DFT results

Measurements on TlF (Pbcm) find a formation enthalpy of -324.6 kJ/mol, or -1.682 eV/atom (298 K). Within r2SCAN+rVV10, the thallium fluoride TlF (Cmcm) is found to have a formation energy of -1.9 eV per atom.
Within r2SCAN+rVV10, P63/mcm Sc5Si3(10-10) on Pm-3m KTaO3(110) (remark: this method failed a lab check: work of separation) is found to have a work of separation of 2.29 J/m².
Within r2SCAN+rVV10, the strontium magnesium antimonide Sr$_{3}$Mg$_{2}$Sb$_{4}$ (C2/m) is found to have an interband ε2 (3 eV) of 14 and an interband ε2 (5 eV) of 8.8.
the barium scandium uranium sulfide Ba$_{3}$ScUS$_{6}$ (R$\bar{3}$c) was studied in r2SCAN+rVV10, where its net magnetic moment equals 0.3 μB per atom.
Sn4SeTe3 (P4/mmm) (on the lattice of Pb4SeTe3) was studied in N12-SX, where its theoretical smallest direct gap equals 0.153 eV.
HfCoRhPt (Pmmm) was studied in DFT (r2SCAN), where its mean interband ε2 from 800 to 2500 nm equals 19.
Within DFT (r2SCAN), the sodium molybdenum selenide NaMo$_{6}$Se$_{8}$ (R$\bar{3}$) (remark: metallic, and in good metals electrons carry most of the heat) is found to have a bulk over shear modulus of 2.79, a longitudinal sound speed of 3.17 km/s, a transverse sound speed of 1.56 km/s, a mean sound speed of 1.75 km/s, a Debye temperature of 188 K and a minimum lattice thermal conductivity of 0.45 W/(m K).
TbGdO$_{2}$Se (P3m1) was studied in DFT (r2SCAN), where its mean electron effective mass equals 0.88 electron masses.
Within r2SCAN+rVV10, HgNdCsPo$_{3}$ (Cmcm) (remark: 4f moments left out) is found to have a net magnetic moment of 0.0 μB per atom.
the La-Mg-Cu compound LaMg$_{6}$Cu$_{2}$ (P4/mmm) was studied in DFT (r2SCAN), where its quadrupole coupling size (Cu) equals 10.2 MHz and its highest NQR line (Cu) equals 5.12 MHz.
the Sr-Mg-Sn compound SrMgSn (Pnma) was studied in DFT (r2SCAN), where its states at the Fermi level per eV per atom of its element (Sr 4d) equals 0.024, its states at the Fermi level per eV per atom of its element (Sn 5s) equals 0.001 and its states at the Fermi level per eV per atom of its element (Sn 5p) equals 0.018.
SiP$_{2}$O$_{7}$ (P2$_{1}$/c) was studied in DFT (r2SCAN), where its electronic permittivity equals 2.91, its ionic permittivity equals 5.16, its refractive index equals 1.71, its birefringence equals 0.018, its reflectance below the gap equals 0.068 and its electronic polarisability equals 8.74 Å³ per formula unit.
Within DFT (r2SCAN), the Ag-Al compound Ag$_{2}$Al (P$\bar{6}$2m) is found to have an elastic constant (C11) of 171 GPa, an elastic constant (C12) of 80.2 GPa, an elastic constant (C13) of 71.5 GPa, an elastic constant (C33) of 188 GPa and an elastic constant (C44) of 29.9 GPa.
Within hybrid DFT (HSE06), the strontium iridium oxide Sr$_{3}$Ir$_{2}$O$_{9}$ (R$\bar{3}$c) is found to have a theoretical band gap of 2.2 eV.
Within HSE06 + SOC, holes in lanthanum bismuth sulfide LaBiS$_{3}$ (P2$_{1}$/m) is found to have a Seebeck coefficient at 900 K (doping 1e+18 per cm³) of 686 μV/K, a Seebeck coefficient at 900 K (doping 1e+19 per cm³) of 492 μV/K, a Seebeck coefficient at 900 K (doping 1e+20 per cm³) of 295 μV/K and a Seebeck coefficient at 900 K (doping 1e+21 per cm³) of 104 μV/K.
Within r2SCAN+U, quadruple perovskite Mn$_{4}$Cu$_{3}$EuO$_{12}$ is found to have an absorption of a small sphere in water (400 to 700 nm) of 8.0 μm²/μm³ and an absorption of a small sphere in water (700 to 1350 nm) of 2.9 μm²/μm³.
Within vdW-DF3-opt1, Ti2AuZn (I4/mmm) is found to have a volume of 16 Å³ per atom.
the Mg-Au-Zn compound Mg$_{2}$Au$_{6}$Zn (P4$_{2}$/mnm) was studied in DFT (r2SCAN), where its interband ε2 (0.5 eV) equals 170, its interband ε2 (0.75 eV) equals 101, its interband ε2 (1 eV) equals 54, its interband ε2 (1.25 eV) equals 29, its interband ε2 (1.5 eV) equals 18 and its interband ε2 (2 eV) equals 9.7.
Within DFT (r2SCAN), the Rh-In compound Rh$_{5}$In$_{6}$ (Immm) is found to have a unscreened plasma energy of free electrons of 3.92 eV, a least unscreened plasma energy over polarisations of 3.27 eV, a lowest plasmon of 12.43 eV, a plasmonic quality −ε1/ε2 at 633 nm of 0.18, a sunlight absorbed by an opaque piece of 43 % and a daylight through a 10 nm film of 35 %.
Within DFT (r2SCAN), TiAu4 (Immm) is found to have an interband ε2 (0.5 eV) of 37, an interband ε2 (0.75 eV) of 29, an interband ε2 (1 eV) of 29, an interband ε2 (1.25 eV) of 23, an interband ε2 (1.5 eV) of 23 and an interband ε2 (2 eV) of 23.
Within r2SCAN+U, CrRaP$_{2}$O$_{7}$ (P$\bar{1}$) is found to have a net magnetic moment of 0.0 μB per atom.
the Ca-Ni-Sn compound Ca$_{2}$Ni$_{3}$Sn$_{5}$ (Cmc2$_{1}$) was studied in DFT (r2SCAN), where its nearest neighbours (Ni–Sn) equals 2.53 Å, its nearest neighbours (Ca–Ni) equals 2.83 Å and its nearest neighbours (Ca–Sn) equals 3.12 Å.
GaAl2N3 (Cmc21) was studied in DFT (r2SCAN), where its bulk modulus equals 206 GPa.
amorphous 90.7SiO$_{2}$–9.3P$_{2}$O$_{5}$ (mol%) was studied in r2SCAN+rVV10 (remark: a learned potential made the glass; this method failed its lab check; its conductivities tend to be low), where its Allen-Feldman thermal conductivity at 300 K equals 0.857 W/(m K) and its thermal diffusivity at 300 K equals 0.504 mm²/s.
the Hf-Ga compound Hf$_{2}$Ga (I4/mcm) was studied in DFT (r2SCAN), where its shear modulus equals 73 GPa and its Young's modulus equals 183 GPa.
the Fe-Cu-Al compound Fe$_{3}$CuAl$_{4}$ (P4/mmm) was studied in DFT (r2SCAN), where its shear modulus equals 83 GPa and its Young's modulus equals 205 GPa.
A Cl–P defect pair (Cl$_{\mathrm{S}}$–P$_{\mathrm{S}}$) in molybdenite (MoS$_{2}$) (P6$_{3}$/mmc) was studied in hybrid DFT (HSE06) (remark: shallow levels aren't counted), where its highest stable charge equals 0 e and its lowest stable charge equals -1 e.
TbSF (P4/nmm) was studied in DFT (r2SCAN), where its rms displacement along one axis at 298 K (Tb) equals 0.069 Å, its rms displacement along one axis at 298 K (S) equals 0.073 Å and its rms displacement along one axis at 298 K (F) equals 0.087 Å.
the alpha-TeO$_{2}$ (100) surface was studied in r2SCAN+rVV10, where its surface energy equals 0.7 J/m².
Cmc21 SrBi2Ta2O9(100) on C2/m Al2O3(100) was studied in r2SCAN+rVV10, where its work of separation equals 0.933 J/m², its shortest distance across equals 1.88 Å and its interface dipole equals 0.499 eV.
Within DFT (r2SCAN), In$_{2}$Cu$_{2}$PdPtZr$_{2}$ (P$\bar{4}$m2) is found to have a lattice constant a of 4.587 Å and a lattice constant c of 6.533 Å.
Within r2SCAN+U, NiBeP$_{2}$O$_{7}$ (C2) is found to have a density of 3.76 g/cm³ and an energy above competing phases of 153 meV/atom.